PBE run on PrAuGe [No. 186] finished: cell volume per atom = 23.4 Å3/atom
r2SCAN+U run on AgNiF₆ [No. 2] finished: site magnetic moment (max.) = 1.04 μB, μ_0M = 0.00 T
PBE run on Re₂O₅F [No. 123] finished: ρ = 7.05 g/cc, formation energy with respect to competing phases = -30 meV per atom, E_coh per atom = 5.81 eV per atom, DOS at the Fermi level = 0.25 per eV per atom
r2SCAN run on MnCo2B3 [Cmcm] finished: ρ = 7.16 g/cc, formation energy with respect to competing phases = 57 meV per atom, E_coh per atom = 5.50 eV per atom, DOS at the Fermi level = 0.39 per eV per atom
r2SCAN+U run on FeOsF₆ [No. 2] finished: ρ = 5.73 g/cc
r2SCAN run on BaPd2P2 [I4/mmm], wavelength: 633, thickness: 10 finished: CIE b* = 19, chroma C* = 19, α_sol (flat surface) = 47 %, visible light transmittance of a film 10 nm thick = 56 %, width of the photon-energy interval showing hyperbolic behaviour = 0.00 eV, absolute reflectance anisotropy between polarizations at 633 nm = 15 points
r2SCAN, harmonic run on KNbS₂ [No. 194] finished: ω_upper/ω_lower of the lowest phonon gap (r2SCAN, 1 if none) = 1.13, highest r2SCAN phonon frequency = 410 1/cm, frequency of the lowest-lying optic mode at the Brillouin-zone centre (r²SCAN, imaginary taken as negative) = 53 1/cm, potassium phonon band centre ω_av (r2SCAN) = 143 1/cm, single-axis r.m.s. atomic displacement √⟨u²⟩ of K at T = 298 K (r2SCAN meta-GGA) = 0.108 Å, single-axis r.m.s. atomic displacement √⟨u²⟩ of K at T = 0 K (r2SCAN meta-GGA) = 0.057 Å
PBEsol run on TlSb [Fm-3m] finished: theoretical band-gap energy = 0.00 eV
r2SCAN+rVV10 run on potassium zinc chloride [No. 62] finished: ρ = 2.47 g/cc, formation energy with respect to competing phases = 8 meV per atom, E_coh per atom = 3.21 eV per atom
LDA (VWN) run on zinc-blende magnesium telluride finished: hole effective mass (harmonic mean over directions) = 0.390 m0
PBE run on SnZnO2 [P4mm] (remark: doubtful) finished: electron band mass = 0.32 m0
PBEsol run on L12 trinickel silicide finished: Poisson's ratio (Voigt–Reuss–Hill average) = 0.288, longitudinal wave velocity of the polycrystalline aggregate = 6.962 km s⁻¹, transverse elastic wave velocity in the polycrystal = 3.799 km s⁻¹, Debye temperature from elastic constants = 578.5 K
PBEsol run on ordered Na₀.₇₅Li₀.₂₅S [No. 187] finished: theoretical min. direct gap = 1.049 eV
r2SCAN+rVV10 run on cesium hexafluorobismuthate [No. 148] finished: net spin moment = 0.00 μ_B/atom
r2SCAN linear response run on Sr₃Fe₂O₅ [No. 65] finished: width of the magnon spectrum calculated by linear response = 69 meV, paramagnetic Curie temperature θ_p from linear-response theory = -401 K, linear-response magnon speed = 31.4 km s⁻¹, mean-field T_N from linear-response exchange constants = 497 K
r2SCAN run on YHfF₇ [No. 11] finished: ρ = 6.18 g/cc, E_coh per atom = 6.05 eV per atom